Simulation summary

CaMgZn intermetallic (Pnma) by r²SCAN => convex hull distance ΔE_hull 17 meV atom⁻¹, crystal binding energy relative to isolated atoms 1.96 eV/atom, D(E_F) 0.54 per eV per atom, bare Sommerfeld coefficient 3.81 mJ/(mol K²), mass per unit volume 2.93 g/cm^3
CoAu4Zn5 intermetallic (P4/mmm) by r²SCAN => convex hull distance ΔE_hull 32 meV atom⁻¹, crystal binding energy relative to isolated atoms 2.74 eV/atom, D(E_F) 0.21 per eV per atom, bare Sommerfeld coefficient 5.0 mJ/(mol K²), mass per unit volume 13.05 g/cm^3, SOC-corrected formation energy -0.173 eV/atom
HfTiNb6 (Cmmm) by r²SCAN => convex hull distance ΔE_hull 71 meV atom⁻¹, crystal binding energy relative to isolated atoms 6.14 eV/atom, D(E_F) 1.50 per eV per atom, bare Sommerfeld coefficient 28.32 mJ/(mol K²), mass per unit volume 8.89 g/cm^3, SOC-corrected formation energy 0.066 eV/atom
Ni9SnGe2 (nickel tin germanide) (P4/mmm) by r²SCAN => convex hull distance ΔE_hull 9 meV atom⁻¹, crystal binding energy relative to isolated atoms 4.61 eV/atom, D(E_F) 0.45 per eV per atom, bare Sommerfeld coefficient 12.6 mJ/(mol K²), mass per unit volume 9.51 g/cm^3, SOC-corrected formation energy -0.199 eV/atom